Computed values

Task: estimate the HSEsol result for ZrTi$_4$Co (space group P4/mmm).
Answer: density of electronic states g(E) within roughly 0.2 eV on either side of the Fermi level 0.694 states/eV per atom, spin polarization P close to the Fermi level -2.03 % and largest local magnetic moment (spin contribution) 1.559 Bohr magnetons

Task: estimate the optB86b-vdW result for TiHg (space group P4/nmm).
Answer: density of electronic states g(E) within roughly 0.2 eV on either side of the Fermi level 1.025 states/eV per atom, average v$_F$ 2.895 10⁵ m/s, spin polarization P close to the Fermi level 22.33 % and largest local magnetic moment (spin contribution) 0.281 Bohr magnetons

Q: What does LDA give for NbWGe2Si2 (space group C2/m) (at 5 GPa)?
A: The density of electronic states g(E) within roughly 0.2 eV on either side of the Fermi level is 0.256 states/eV per atom.

Q: What does optPBE-vdW give for Y$_2$PdAg (space group P4/mmm) (under biaxial strain of +2% in the (110) plane, other dimensions fixed)?
A: The density of electronic states g(E) within roughly 0.2 eV on either side of the Fermi level is 0.816 states/eV per atom and the average in-plane normal stress (+ tensile, − compressive) is 3.050 GPa.

Task: estimate the PBEsol result for TiNi2B2 (space group I4/mmm).
Answer: density of electronic states g(E) within roughly 0.2 eV on either side of the Fermi level 0.571 states/eV per atom, G$_{VRH}$ 155.0 GPa, Young's modulus (Voigt–Reuss–Hill average) 387.8 GPa, C11 401.9 GPa, C12 201.1 GPa and C13 165.1 GPa

Task: estimate the LDA result for Cr2Ru (space group Fd-3m).
Answer: density of electronic states g(E) within roughly 0.2 eV on either side of the Fermi level 0.733 states/eV per atom

Q: What does PBEsol give for La$_2$Cd$_4$Zn$_2$GaSn (space group C222) (with the lattice vectors of La$_2$Au$_4$Zn$_2$GaSn)?
A: The density of electronic states g(E) within roughly 0.2 eV on either side of the Fermi level is 0.370 states/eV per atom.

Q: What does r²SCAN+SOC give for VCu (space group P4/nmm) (at 16 GPa)?
A: The density of electronic states g(E) within roughly 0.2 eV on either side of the Fermi level is 1.061 states/eV per atom.

Task: estimate the PBEsol result for TiNbGe2Si2 (space group C2) (-1.6% uniaxial strain along [010]).
Answer: density of electronic states g(E) within roughly 0.2 eV on either side of the Fermi level 0.276 states/eV per atom, energy relative to the unstrained structure 3.754 meV per atom and uniaxial stress (tension positive) -4.861 GPa

Q: What does SOGGA11 give for Nb$_2$Mo$_4$IrAl (space group Pm)?
A: The density of electronic states g(E) within roughly 0.2 eV on either side of the Fermi level is 1.149 states/eV per atom.

Task: estimate the PBEsol result for ZrNbCGe (space group P-3m1).
Answer: density of electronic states g(E) within roughly 0.2 eV on either side of the Fermi level 0.369 states/eV per atom, G$_{VRH}$ 104.3 GPa, Young's modulus (Voigt–Reuss–Hill average) 262.2 GPa, C11 289.8 GPa, C12 114.4 GPa and C13 130.2 GPa

Q: What does r²SCAN+SOC give for La$_2$PtTe (space group R-3m)?
A: The density of electronic states g(E) within roughly 0.2 eV on either side of the Fermi level is 0.469 states/eV per atom and the average v$_F$ is 2.519 10⁵ m/s.

Task: estimate the LDA result for Mo$_3$Ir$_2$NiSi$_3$ (space group P3m1).
Answer: density of electronic states g(E) within roughly 0.2 eV on either side of the Fermi level 0.575 states/eV per atom

Task: estimate the HSE06 result for Hf2Au3Ag (space group P4mm).
Answer: density of electronic states g(E) within roughly 0.2 eV on either side of the Fermi level 0.341 states/eV per atom

Q: What does LDA give for ScGa3N3As (space group P3m1)?
A: The density of electronic states g(E) within roughly 0.2 eV on either side of the Fermi level is 0.066 states/eV per atom.

Q: What does BEEF-vdW give for Ag$_2$CuSbTe$_4$ (space group I-42m)?
A: The density of electronic states g(E) within roughly 0.2 eV on either side of the Fermi level is 0.512 states/eV per atom.

Task: estimate the PBEsol result for EuAg$_2$Si$_2$ (space group I4/mmm).
Answer: density of electronic states g(E) within roughly 0.2 eV on either side of the Fermi level 1.391 states/eV per atom, spin polarization P close to the Fermi level 80.20 % and largest local magnetic moment (spin contribution) 6.454 Bohr magnetons

Task: estimate the rVV10 result for TaNbCSe2 (space group C2/m).
Answer: density of electronic states g(E) within roughly 0.2 eV on either side of the Fermi level 0.198 states/eV per atom

Task: estimate the HSE06 result for HfV$_2$O (space group Cmmm) (remark: doubtful: it relaxed to a cell whose proportions differ from the given one's by over 8%).
Answer: density of electronic states g(E) within roughly 0.2 eV on either side of the Fermi level 0.391 states/eV per atom, spin polarization P close to the Fermi level 10.02 % and largest local magnetic moment (spin contribution) 0.581 Bohr magnetons

Task: estimate the r²SCAN+SOC result for the (100) surface of SrPdCuGe2 (space group I-4m2) (6.5 Å film).
Answer: density of electronic states g(E) within roughly 0.2 eV on either side of the Fermi level 0.600 states/eV per atom

Q: What does PBEsol give for ScHf$_3$C$_2$O$_2$ (space group P3m1)?
A: The density of electronic states g(E) within roughly 0.2 eV on either side of the Fermi level is 0.279 states/eV per atom.

Q: What does r2SCAN give for Ag$_4$CaBi$_2$ (space group R-3m)?
A: The density of electronic states g(E) within roughly 0.2 eV on either side of the Fermi level is 0.163 states/eV per atom.

Task: estimate the PBEsol result for the (11-20) surface of IrCo$_2$Pt (space group R-3m) (5.3-Å-thick slab).
Answer: density of electronic states g(E) within roughly 0.2 eV on either side of the Fermi level 1.502 states/eV per atom, spin polarization P close to the Fermi level -30.66 % and largest local magnetic moment (spin contribution) 1.953 Bohr magnetons

Q: What does r2SCAN give for the (11-20) surface of BaSr2Mg2In2 (space group R-3m) (10.4 Å film)?
A: The density of electronic states g(E) within roughly 0.2 eV on either side of the Fermi level is 0.588 states/eV per atom.